First-principles data

We ran r2SCAN+U+rVV10 on RbLiCoBr4 in P21/m and found that its total spin moment is 0.00 μB per formula unit.